When ZrPd₃In₂ (space group P4/mmm) is calculated with r2SCAN, the density of states at the Fermi level is 0.27 per eV per atom. When Y₃ScMg₁₂ (space group P4/mmm) is calculated with r2SCAN, the density of states at the Fermi level is 0.82 per eV per atom. When La₆PdAu₂ (space group P2₁/c) is calculated with r2SCAN, the density of states at the Fermi level is 1.04 per eV per atom. When PdAuGa₄ (space group P4/mmm) is calculated with r2SCAN, the density of states at the Fermi level is 0.35 per eV per atom. When YMg₅Pt (space group Cmcm) is calculated with r2SCAN, the density of states at the Fermi level is 0.41 per eV per atom. When TiV₂Re₃ (space group P4/mmm) is calculated with r2SCAN, the density of states at the Fermi level is 0.48 per eV per atom. When ScVZn4 (space group F-43m) is calculated with r2SCAN, the density of states at the Fermi level is 0.32 per eV per atom. When Y₂MgIr₃Ga₄ (space group P4̄m2) is calculated with r2SCAN, the density of states at the Fermi level is 0.51 per eV per atom. When Ni₂InTe₃ (space group P3̄m1) is calculated with r2SCAN+rVV10, the density of states at the Fermi level is 0.40 per eV per atom. When TiVAl₂ (space group P4/mmm) is calculated with r2SCAN, the density of states at the Fermi level is 0.49 per eV per atom. We ran r2SCAN on MgTiTa (space group P4/nmm) and found that its density of states at the Fermi level is 0.80 per eV per atom. We ran r2SCAN on Y₂Pd₄InGe₃ (space group P4̄m2) and found that its density of states at the Fermi level is 0.49 per eV per atom. We ran r2SCAN on Sc₃HfZn₂ (space group P4/mmm) and found that its density of states at the Fermi level is 0.86 per eV per atom. We ran r2SCAN on MnIr₂Ga₄ (space group R3̄m) and found that its density of states at the Fermi level is 0.25 per eV per atom. When In₃SnBi₂ (space group C2/c) is calculated with r2SCAN+rVV10, the density of states at the Fermi level is 0.47 per eV per atom. When Ca2MnNi4Ge3 (space group P-4m2) is calculated with r2SCAN, the density of states at the Fermi level is 0.50 per eV per atom.